Q: What does r2SCAN + spin-orbit coupling give for free carriers (electrons) in CdBe2Se3 [Fdd2]?
A: The absolute Seebeck coefficient S(T = 600 K) at doping level N = 1e+18 cm⁻³ is -434 μV/K, the absolute Seebeck coefficient S(T = 600 K) at doping level N = 1e+19 cm⁻³ is -250 μV/K and the absolute Seebeck coefficient S(T = 600 K) at doping level N = 1e+20 cm⁻³ is -121 μV/K.

Q: What does r2SCAN + spin-orbit coupling give for hole-type charge carriers in BaAg2TiSe3S [P1] (remark: The undoped crystal's own electrons and holes change the coefficient by 10 μV/K or more up to 10¹⁸ per cm³ at 900 K, and the second set's often at heavier doping and lower temperature too. Those values hang on the gap, and on giving electrons and holes the same relaxation time. r2SCAN usually makes a gap too narrow. HSE06 gives these bands a gap of 1.33 eV)?
A: The absolute Seebeck coefficient S(T = 600 K) at doping level N = 1e+18 cm⁻³ is 489 μV/K, the absolute Seebeck coefficient S(T = 600 K) at doping level N = 1e+19 cm⁻³ is 296 μV/K and the absolute Seebeck coefficient S(T = 600 K) at doping level N = 1e+20 cm⁻³ is 124 μV/K.